Cu6InGe [P-6m2, #187] was studied in r2SCAN meta-GGA, where its L* value equals 87, its CIELAB a* equals -4, its b* (CIELAB color) equals 14 and its chroma (C*ab) equals 14.
Ag2Mn3Cl8 [R-3m, #166] was studied in r²SCAN+U, where its Vzz(Ag) equals -3.18 ×10²¹ V/m², its η of the EFG at Ag equals 0.00, its Vzz(Mn) equals -0.61 ×10²¹ V/m², its η of the EFG at Mn equals 0.95, its absolute value of the nuclear quadrupole coupling constant of manganese equals 4.86 MHz and its Mn NQR frequency ν_NQR (highest line) equals 1.30 MHz.
ZnLaScCd [F-43m] was studied in DFT (PBEsol), where its volume per atom equals 23.7 Å³/atom.
Within r²SCAN+U, La3Mn4AmO12 [Pm] is found to have a Mn-site μ_spin magnitude (incl. SOC) of 3.45 μ_B, an Am-site μ_spin magnitude (incl. SOC) of 5.24 μ_B and a spin contribution to the total magnetic moment with SOC of 10.17 μB per formula unit.
Ag6MnGeS8 [F-43m, #216] was studied in r2SCAN meta-GGA (remark: metallic, and in good metals electrons carry most of the heat), where its Pugh's ductility index (B/G) equals 4.75, its vl equals 4.02 km s⁻¹, its transverse sound velocity equals 1.63 km s⁻¹, its average speed of sound equals 1.85 km s⁻¹, its Debye temperature equals 196 K and its κ_min equals 0.52 W m-1 K-1.
Within r2SCAN meta-GGA, Hf5In2Al [I4/mmm, #139] is found to have a 450 nm reflectance of 50 %, a 550 nm reflectance of 52 %, a 633 nm reflectance of 54 % and a 650 nm reflectance of 54 %.
Within r2SCAN meta-GGA, Pu2RuAg [P4/mmm, #123] is found to have a real part of the dielectric function at 633 nm of 0.47 and an imaginary part of the relative permittivity at 633 nm of 24.
Within r²SCAN shifted to the HSE06 gap, AgCuF4 [I4/mcm, #140] is found to have a calculated absorption onset energy minus bandgap of 0.12 eV, an E_onset (direct absorption, α = 10/μm) of 1.35 eV, an α_direct at λ = 589 nm of 57 per μm and an ideal solar cell efficiency η (thickness L = 0.5 μm, direct absorption) of 28.8 %.
ordered Fr3SeI0.5Br0.5 [P-6m2, #187] (+1% biaxial strain in the (0001) plane) was studied in DFT (PBEsol), where its minimum optical phonon frequency ω_min at the Γ point (imaginary modes negative) equals -33.79 1/cm, its one-third of the trace of the high-frequency dielectric tensor equals 3.574 and its polarization-averaged long-wavelength refractive index equals 1.891.
N_Ge (site 2 of 5) in Ge5Si [P21, #4] (1 in 20) was studied in DFT (PBEsol), where its energy of substitution equals 1.10 eV.
Within r²SCAN+U, MgFeVMo3O14 [P21, #4] is found to have an elastic tensor component C11 of 92.3 GPa, an elastic tensor component C12 of 53.9 GPa, an elastic tensor component C13 of 45.6 GPa, an elastic tensor component C22 of 136 GPa, an elastic tensor component C23 of 43.3 GPa and an elastic tensor component C33 of 69.4 GPa.
Within r2SCAN meta-GGA, Ca3Ir8B6 [Fmmm, #69] is found to have an Ir–B nearest-neighbor distance of 2.12 angstrom, a Ca–B nearest-neighbor distance of 2.97 angstrom and a dNN(Ca–Ca) of 3.06 angstrom.
Pd2Pt [I4/mmm] was studied in r2SCAN meta-GGA, where its d ln M/d ln V equals 1.39.
Fe2Co5Ni2Si [P4/mmm] was studied in PET-OMat-S (machine-learned potential), where its volume per atom equals 11.0 Å³/atom.
Within Stillinger-Weber (force field), ordered Hg0.2Zn0.8Se0.2Te0.8 [Cm, #8] (+0.75% biaxial strain in the (001) plane) (remark: without LO-TO splitting) is found to have a maximum zone-center phonon frequency (no LO-TO splitting) of 301 1/cm.
K2AgCuTe2 [P-6m2, #187] was studied in HSE06 hybrid DFT, where its calculated minimum direct band gap equals 1.360 eV.
Within r2SCAN meta-GGA, VCoRhIr [Pmmm] is found to have a B0 of 260 GPa.
Within r²SCAN with HSE06 band edges, Zr_Lu in Lu2Mo3O12 [Pbcn, #60] (remark: further charges may be stable) is found to have a number of unpaired electrons in the +1 charge state of 0.00 and a number of unpaired electrons in the 0 charge state of 1.
Within r2SCAN meta-GGA, PtNi2CuTi4 [P4mm] (on the lattice of PtNi2CuAl4) is found to have an average DOS within approximately ±0.2 eV of the Fermi level of 1.253 states/eV per atom, a single-crystal elastic constant C11 of 232.9 GPa, a single-crystal elastic constant C12 of 271.6 GPa, a single-crystal elastic constant C13 of 281.3 GPa, a single-crystal elastic constant C33 of 247.5 GPa and a single-crystal elastic constant C44 of 71.56 GPa.
GdBi2AuO6 [P2/m, #10] was studied in r2SCAN meta-GGA, where its specific heat at constant volume at 298 K equals 0.239 J g⁻¹ K⁻¹.
Mg2Si2GeO8 [C2, #5] was studied in rigid-ion Morse (force field) (remark: without LO-TO splitting), where its maximum zone-center phonon frequency (no LO-TO splitting) equals 938 1/cm.
a (10-10)-oriented Ca2Mg3Ir surface [P63/mmc, #194] (5.1 Å film) was studied in r²SCAN+D3(BJ) (remark: doubtful), where its average DOS within approximately ±0.2 eV of the Fermi level equals 0.753 states/eV per atom.
Within r²SCAN+rVV10, CsRbHgCl4 [P21/m, #11] is found to have a mean Bader effective charge QB of Cs of 0.88 e, a mean Bader effective charge QB of Rb of 0.87 e, a mean Bader effective charge QB of Hg of 0.81 e and a mean Bader effective charge QB of Cl of -0.64 e.
CrRhO4 [P21/c, #14] was studied in r²SCAN+U, where its mean Bader basin volume V_Bader of Cr equals 6.9 Å^3, its mean Bader basin volume V_Bader of Rh equals 10.6 Å^3 and its mean Bader basin volume V_Bader of O equals 10.6 Å^3.
LaP7 [P21/c] was studied in r²SCAN + SOC (remark: The undoped crystal's own electrons and holes change the coefficient by 10 μV/K or more up to 10¹⁹ per cm³ at 900 K, and the second set's often at heavier doping and lower temperature too. Those values hang on the gap, and on giving electrons and holes the same relaxation time. r2SCAN usually makes a gap too narrow. HSE06 gives these bands a gap of 1.43 eV), where its intrinsic σ/τ at 600 K equals 0.00050 ×10¹⁸ per Ω m s and its intrinsic σ/τ at 900 K equals 0.023 ×10¹⁸ per Ω m s.
Y2GaP [Cmcm, #63] was studied in r2SCAN meta-GGA, where its Vzz(Ga) equals -3.87 ×10²¹ V/m², its η of the EFG at Ga equals 0.25, its absolute value of the nuclear quadrupole coupling constant of gallium equals 16.0 MHz, its Ga NQR frequency ν_NQR (highest line) equals 8.09 MHz, its Vzz(P) equals -1.72 ×10²¹ V/m² and its η of the EFG at P equals 0.19.
Within r²SCAN+rVV10, the 1L α-In2Se3 (octahedral In down)/Zn(0001) interface is found to have an unrelaxed work of separation W_sep of 0.550 J/m², a monolayer–substrate separation of 2.93 angstrom, a WF of the contact of 4.37 eV and a vacuum level change (sheet-covered minus bare surface) of -0.571 eV.
Within r2SCAN meta-GGA, SrIr2CdBi2 [P-4m2, #115] is found to have a calculated energy gap of 0.00 eV.
AgInI4 [P2/c] was studied in HSE06 hybrid DFT, where its calculated energy gap equals 1.13 eV.
Within r2SCAN meta-GGA, SrCa2LaPd [P4/mmm, #123] is found to have a ratio of absorption cross-section to particle volume for a small sphere suspended in water at wavelengths of 400 to 700 nm of 44 μm²/μm³ and a ratio of absorption cross-section to particle volume for a small sphere suspended in water at wavelengths of 700 to 1350 nm of 7.0 μm²/μm³.
MgCd2Se2S [Cmc21] was studied in r²SCAN+rVV10, where its average electron effective mass equals 0.18 m0.
As measured, CaI2 (P-3m1) has a band gap of 6.0 eV. CaI2 [Pnma] was studied in r2SCAN meta-GGA, where its calculated energy gap equals 4.13 eV.